First-principles data

At the r²SCAN+U level, KGe2V3O9 (P63/mmc) shows a number of 3d electrons per vanadium atom in filled states of 3.1, an occupied V 3d band centre relative to the VBM of -2.46 eV, a number of 2p electrons per oxygen atom in filled states of 5.0 and an occupied O 2p band centre relative to the VBM of -4.58 eV.
According to r²SCAN+rVV10 with HSE06 band edges, Cd_Cs in CsCdAsSe3 (P21/c) has a (1+/0) donor level above the valence band of 1.59 eV, a (1+/0) donor level below the conduction band of 1.24 eV, a (0/1-) acceptor level above the valence band of 1.67 eV and a (0/1-) acceptor level below the conduction band of 1.16 eV.
According to r2SCAN meta-GGA, Mn2AlCr3S8 (R-3m) (calculated at 300 K) has a lattice thermal conductivity along the a axis of 17 W/(m K), a κ_ph ∥ b of 17 W/(m K) and a lattice thermal conductivity along the c axis of 15 W/(m K).
According to HSE06 hybrid DFT, thorium nitride bromide (P4/nmm) has a theoretical E_g^dir of 3.79 eV, a theoretical E_gap with SO coupling of 3.62 eV and a theoretical direct band gap with SOC of 3.65 eV.
At the r2SCAN meta-GGA level, Au2RuMoO6 (Pc) shows a maximum local moment m_max of 0.81 μ_B, a magnetisation μ_0M of 0.00 T and an energy change from FM to the most stable non-FM ordering of -10 meV per magnetic atom.
At the HSE06 hybrid DFT level, EuMn2O3 (P-3m1) shows a theoretical energy gap of 0.99 eV.
According to r²SCAN+U, Co3FeO8 (Cc) has a shear modulus of 69.4 GPa, a modulus of elasticity of 177 GPa, a negative ratio of transverse to axial strain of 0.28, a D_calc of 5.09 g/cc, an inverse volume compressibility of 127 GPa and an A^U of 0.54.
According to r2SCAN meta-GGA, In4Al4PNAs6 (I-42m) has a formation energy per atom of -0.42 eV/atom.
According to r2SCAN meta-GGA, ScZr3Pt2 (Pmc21) has an electric field gradient V_zz at Sc of -2.19 ×10²¹ V/m², an asymmetry parameter of the electric field gradient at Sc of 0.00, a Sc NQCC (absolute value) of 11.7 MHz and a position of the highest-frequency peak in the scandium NQR spectrum of 2.50 MHz.
At the r2SCAN meta-GGA level, Fe5Co3 (C2/m) shows a magnetisation μ_0M of 2.47 T and a spin polarization of the density of states at the Fermi level of -27 %.
According to r²SCAN+rVV10, against HSE06's band edges, Cd_i in Ag2SnTe2S (Cmc21) has a donor ionisation energy (E_C − E_D) of 0.20 eV and a deepest defect energy level (above the VBM or below the CBM, whichever is closer) of 0.20 eV.
According to HSE06 hybrid DFT, SrAu2SiS4 (I222) has a theoretical energy gap of 1.58 eV.